Formula, Symmetry, Functional, Density of states at the Fermi energy [per eV per atom]
LaRhAl2, Cmcm, DFT-r2SCAN, 0.52